brucite H2MgO2 by rev-vdW-DF2 → cell volume V 40.60 Å³, number of atoms in the cell 5, volume per atom 8.120 Å³
AsGaSe (P-3m1) by r2SCAN+rVV10 → unit cell volume (12 atoms) 290.3 Å³, volume per atom 24.19 Å³
CuP2Se6Tm (P31c) by GGA-PBE → volume of the conventional unit cell (Z = 2) 572.4 Å³
BaSr4 (R-3m) by r²SCAN → unit-cell volume (hexagonal axes) 876.0 Å³, number of atoms in the cell 15
Ba2O6SrW (R-3) by HSE → conventional cell volume (hexagonal axes, 30 atoms) 473.1 Å³, volume per atom 15.77 Å³
LaN4Na2Tc (C2) by PET-OMat-S (machine-learned potential) → unit cell volume 282.7 Å³, number of formula units Z 2
Ge3O6S (Cmcm) by rev-vdW-DF2 → volume of the conventional unit cell (Z = 4) 593.8 Å³
beta-OsP4 by PET-OMAD-S (machine-learned potential) → volume of the conventional unit cell 231.6 Å³, number of atoms in the cell 15
Nd2NiO4 (I4/mmm) by rigid-ion Morse (force field) (remark: not the ground state) → conventional cell volume (14 atoms) 189.2 Å³, volume per atom 13.52 Å³
GaLiO6Pd2 (C2/m) by r²SCAN → cell volume V 228.2 Å³, number of formula units Z 2, volume per atom 11.41 Å³
La6LuO2Sc (Fm-3m) by MACE-MPA-0 (machine-learned potential) → cell volume V (40 atoms) 1088 Å³
NiPdSn2 (P4mm) by r²SCAN → volume of the unit cell 71.80 Å³, number of atoms in the cell 4
HfMo6Ti7 (Pm) by GGA-PBEsol → unit-cell volume 223.0 Å³, number of atoms in the cell 14
Al2Se5 (I4/m) by PET-OMAD-S (machine-learned potential) → unit cell volume 329.0 Å³, number of formula units Z 2, volume per atom 23.50 Å³
Bi2Te3 (P21/m) by WC → volume of the unit cell (Z = 2) 346.7 Å³, volume per atom 34.67 Å³
Pb3CdTe4 (R-3m) by GGA-PBEsol → cell volume (hexagonal axes, Z = 3) 760.3 Å³
VFe3Al2 (P-3m1) by r²SCAN → unit cell volume (Z = 1) 72.66 Å³, volume per atom 12.11 Å³
HfRu2Y (P4/mmm) by GGA-PBE → volume of the conventional unit cell (4 atoms) 73.37 Å³, volume per atom 18.34 Å³
GaN3Y2 (P3m1) by SevenNet-l3i5 (machine-learned potential) → conventional cell volume (Z = 2) 195.2 Å³
BN (P-6m2) by rVV10 → cell volume V 36.27 Å³, number of formula units Z 2, volume per atom 9.068 Å³
Br2In (Pnna) by r²SCAN → unit cell volume 873.6 Å³, number of atoms in the cell 24
Hf4MgN5 (I4/m) by r2SCAN+rVV10 → cell volume V (Z = 2) 225.2 Å³
PbSn5S6 (C2/m) by MACE-MPA-0 (machine-learned potential) → volume of the unit cell 611.5 Å³, number of formula units Z 2, volume per atom 25.48 Å³
Y2BiSbTe6 (Pm) by r²SCAN → unit cell volume (10 atoms) 334.8 Å³